{"compound": "orthorhombic Sr2Bi4Ti5O18", "space_group": "Aea2", "method": "r²SCAN with the gap of HSE06, with independent particles", "532 nm k value of the film": 0.00, "532 nm refractive index (RI) of the film": 2.40}
{"compound": "InAsSe", "space_group": "Pnma", "system": "holes", "method": "r²SCAN + spin-orbit coupling", "remark": "The undoped crystal's own electrons and holes change the coefficient by 10 μV/K or more up to 10¹⁸ per cm³ at 900 K, and the second set's often at heavier doping and lower temperature too. Those values hang on the gap, and on giving electrons and holes the same relaxation time. r2SCAN usually makes a gap too narrow. HSE06 gives these bands a gap of 1.22 eV", "Seebeck coefficient at 300 K and a carrier concentration of 1e+18 cm⁻³ [μV K⁻¹]": 521, "Seebeck coefficient at 300 K and a carrier concentration of 1e+19 cm⁻³ [μV K⁻¹]": 327, "Seebeck coefficient at 300 K and a carrier concentration of 1e+20 cm⁻³ [μV K⁻¹]": 166, "Seebeck coefficient at 300 K and a carrier concentration of 1e+21 cm⁻³ [μV K⁻¹]": 49}
{"compound": "hexagonal Ti6NiBi2", "space_group": "P-62m", "method": "r²SCAN", "unsigned on-site spin magnetic moment (Ni, w/ SOC) [Bohr magnetons]": 0.22}
{"compound": "monoclinic Zr4NS5", "space_group": "C2/m", "method": "r²SCAN", "imaginary part of the interband dielectric function at 0.5 eV": 9.0, "imaginary part of the interband dielectric function at 0.75 eV": 2.6, "imaginary part of the interband dielectric function at 1 eV": 0.75, "imaginary part of the interband dielectric function at 1.25 eV": 1.8, "imaginary part of the interband dielectric function at 1.5 eV": 9.7, "imaginary part of the interband dielectric function at 2 eV": 18}
{"compound": "cubic CuCoP", "space_group": "F-43m", "method": "r²SCAN", "formation enthalpy [eV per atom]": -0.16}
{"compound": "M'-dysprosium tantalate", "method": "HSE06", "remark": "4f levels left out", "calculated band-gap energy [eV]": 5.69}
{"compound": "(210) cubic Y3Ru4Ge13 surface", "space_group": "Pm-3n", "system": "outermost layer Ge (out of 3 Ge), subsurface Ge and 4 Ge", "method": "r²SCAN", "vacuum work function [eV]": 4.17}
{"compound": "orthorhombic Ba2SnBi2", "space_group": "Cmc21", "method": "r²SCAN+rVV10 shifted to the HSE06 gap", "n(0)": 4.01, "electronic contribution to the dielectric constant": 16.1, "refractive index at 589 nm": 4.16, "long-wavelength Δn": 0.454, "double refraction for 589 nm light": 0.425, "E_onset (direct absorption, α = 1/μm) [eV]": 0.61}